Simulation summary

CaLa2Ni4Ga2 (C2/m) was studied in r2SCAN, where its energy above hull equals 10 meV/atom, its cohesive energy equals 4.25 eV/atom, its states at Fermi level equals 0.61 per eV per atom, its unenhanced Sommerfeld coefficient equals 13.05 mJ/(mol K²) and its density equals 6.63 g/cm³.
monoclinic Ni2O(SO4) (C2/m) was studied in r2SCAN+U, where its isochoric heat capacity (50 K) equals 25.6 J/(mol K), its isochoric heat capacity (100 K) equals 62.4 J/(mol K), its isochoric heat capacity (200 K) equals 107.2 J/(mol K), its isochoric heat capacity (298 K) equals 135.2 J/(mol K), its isochoric heat capacity (600 K) equals 174.4 J/(mol K) and its isochoric heat capacity (1000 K) equals 189.6 J/(mol K).
Within r2SCAN+rVV10, Rb3Sc3CrTe8 (R-3m) is found to have an energy above hull of 44 meV/atom, a cohesive energy of 3.81 eV/atom, a states at Fermi level of 0.16 per eV per atom, an unenhanced Sommerfeld coefficient of 5.5 mJ/(mol K²), a density of 4.72 g/cm³ and a formation energy with spin-orbit coupling of -1.211 eV/atom.
tetragonal Co2ZnSn (I4/mmm) was studied in PBEsol+DMFT, where its electronic heat capacity coefficient γ equals 14.936 mJ/(mol K²).